Simulation summary

r²SCAN + SOC predicts that electrons in RbF·H2O (space group Pnma) has a Seebeck coefficient S at T = 900 K and doping concentration 1e+18 cm⁻³ of -549 μV/K, a Seebeck coefficient S at T = 900 K and doping concentration 1e+19 cm⁻³ of -352 μV/K and a Seebeck coefficient S at T = 900 K and doping concentration 1e+20 cm⁻³ of -168 μV/K. r²SCAN + SOC predicts that electrons in RhAsTe (space group P213) (remark: The undoped crystal's own electrons and holes change the coefficient by 10 μV/K or more up to 10¹⁸ per cm³ at 600 K and up to 10²⁰ at 900 K, and the second set's often at heavier doping and lower temperature too. Those values, of which some even have their sign reversed, hang on the gap, and on giving electrons and holes the same relaxation time. r2SCAN usually makes a gap too narrow. HSE06 gives these bands a gap of 0.96 eV) has a Seebeck coefficient S at T = 900 K and doping concentration 1e+18 cm⁻³ of 163 μV/K, a Seebeck coefficient S at T = 900 K and doping concentration 1e+19 cm⁻³ of -144 μV/K, a Seebeck coefficient S at T = 900 K and doping concentration 1e+20 cm⁻³ of -389 μV/K and a Seebeck coefficient S at T = 900 K and doping concentration 1e+21 cm⁻³ of -206 μV/K.